crystal & space group & system & method & result \\
\hline
FeCo$_{3}$Si$_{2}$ (iron cobalt silicide) & Cm, no. 8 & Cm order with 53% unlike pairs & PBEsol+DMFT & long-time d-shell moment in the paramagnet (maximum over sites) 1.006 Bohr magnetons; largest instantaneous d-shell magnetic moment 1.749 Bohr magnetons; ratio of the quasiparticle effective mass to the band mass 2.242 \\
TlMnF$_{3}$ (thallium manganese fluoride) & Pm$\bar{3}$m, no. 221 & +2% uniaxial strain along [001] & PBEsol+DMFT & long-time d-shell moment in the paramagnet (maximum over sites) 4.904 Bohr magnetons; largest instantaneous d-shell magnetic moment 4.914 Bohr magnetons \\